Calculated properties

| Compound | Symmetry | Functional | Energy width ΔE of the hyperbolic window [eV] | Mean imaginary part of the interband dielectric function from 800 to 2500 nm |
|---|---|---|---|---|
| BaRhIn | C2/m, #12 | r2SCAN | 0.00 | 26 |